formula, symmetry, theory, result
Sb4Te2S, R-3m, HSE06+D3(BJ), "unit-cell volume (hexagonal axes, Z = 3) 586.7 Å³"
NiAuPd3Al, P-6m2, PBEsol, cell volume 86.48 Å³; number of formula units Z 1
Al2NbW5, Cmmm, PET-MAD-S 1.6 (machine-learned potential), cell volume (32 atoms) 504.3 Å³; volume per atom 15.76 Å³
In2ClF, P21/m, r²SCAN+rVV10, volume of the conventional unit cell (8 atoms) 189.1 Å³
NaSbTeO6, P21, r²SCAN, cell volume V 211.1 Å³; number of formula units Z 2; volume per atom 11.73 Å³
InAlSb2, R3m, PBEsol, "cell volume V (hexagonal axes, 24 atoms) 763.4 Å³"
Cu4GeTe5, R-3m, PET-OMat-S (machine-learned potential), unit cell volume (hexagonal axes) 648.7 Å³; number of atoms in the cell 30
Lu2S3, Pnma, r²SCAN, unit cell volume (Z = 4) 406.2 Å³
La2Pd3Ge, R-3m, HSE06, volume of the unit cell (hexagonal axes) 360.8 Å³; number of formula units Z 3
Ce2Cu2Hg, Cmmm, r²SCAN, volume of the unit cell (Z = 2) 229.3 Å³; volume per atom 22.93 Å³
Zn5S2Se2Te, Imm2, MACE-MPA-0 (machine-learned potential), volume of the conventional unit cell 467.3 Å³; number of formula units Z 2
ScPb2TaO6, Amm2, MACE-MPA-0 (machine-learned potential), cell volume V 285.9 Å³; number of formula units Z 2
Ta2VGe6, C222, SevenNet-l3i5 (machine-learned potential), unit cell volume 286.7 Å³; number of atoms in the cell 18; volume per atom 15.93 Å³
LiLu4AlSe8, F-43m, PBEsol, volume of the unit cell 1415 Å³; number of formula units Z 4
LaLuScMg3, I4/mmm, PBEsol, volume of the conventional unit cell 616.7 Å³; number of atoms in the cell 24
IrPd, P-6m2, SCAN+rVV10, volume of the conventional unit cell 28.11 Å³; number of formula units Z 1; volume per atom 14.05 Å³
MgZn4S3Se2, R3m, PBEsol, cell volume V (hexagonal axes) 633.3 Å³; number of formula units Z 3; volume per atom 21.11 Å³
ZrMnSbN, P4/nmm, r²SCAN+rVV10, unit cell volume (Z = 2) 144.4 Å³
B3P2As, I-4m2, PBEsol, unit-cell volume (Z = 2) 146.6 Å³
(SOF3)(BF4), R3m, r²SCAN+rVV10, "unit cell volume (hexagonal axes, 30 atoms) 371.4 Å³"
Ba2AuCu2, R-3m, SOGGA, "cell volume V (hexagonal axes, 15 atoms) 471.4 Å³; volume per atom 31.43 Å³"
TiWCoPt, Pmmm, vdW-DF3-opt2, cell volume V (4 atoms) 55.83 Å³
In2Ga8As5Sb5, Cm, PBEsol, cell volume 1068 Å³; number of formula units Z 2
W4PdSi5, P4/mmm, PET-MAD-S 1.6 (machine-learned potential), cell volume 139.6 Å³; number of atoms in the cell 10; volume per atom 13.96 Å³